Calculated properties

## Ba-Sr-Pt-Ga compound BaSrPt₂Ga₃ (Cm)
PET-OMat-S (machine-learned potential) results
unit-cell volume (14 atoms): 329.6 Å³

## SrCd3O4 (Pm-3m)
PET-OMat-S (machine-learned potential) results
volume of the unit cell: 117.2 Å³
number of formula units Z: 1
volume per atom: 14.65 Å³